Simulation summary

- BaBiCu(11-20) surface (P-6m2, no. 187), 4.6 Å film: HISS surface ionization energy 3.38 eV
- C2H7N4NaO2(1 1 0) surface (Pnma, no. 62), top layer H (out of H4N4), then H (out of NaCHO2), C (out of CHN2), a half-occupied layer of H, HN2 (out of CHN2), NaCO2 (out of NaCHO2), H, H3N4 (out of H4N4) and H, from the bulk band edges: r2SCAN+rVV10 surface ionization energy 6.74 eV
- Ge7SnTe8(01-15) surface (R3m, no. 160), top layer 4 Te, then 4 Ge, from the bulk band edges: HSE06 hybrid DFT surface ionization energy 4.55 eV
- MnWO4 (P2/c), (110) surface, ending in O over O, from the bulk band edges: HSE06 hybrid DFT surface ionization energy 7.97 eV
- ULa2O6 (P-3m1), (11-20) surface, 7.8 Å film: MGGAC surface ionization energy 4.97 eV
- Rb2UO4 (I4/mmm), (100) surface, 10.8 Å film: optB86b-vdW surface ionization energy 3.43 eV
- BiGaPd2Zr2(0 0 1) surface (I-42d, no. 122), top layer 2 Pd, then Zr, from the bulk band edges: HSE06 hybrid DFT surface ionization energy 4.31 eV
- CuF6Ru(1 0 -1) surface (P-1, no. 2), top layer a half-occupied layer of F, then 2 F and CuRu, from the bulk band edges: HSE06 hybrid DFT surface ionization energy 8.29 eV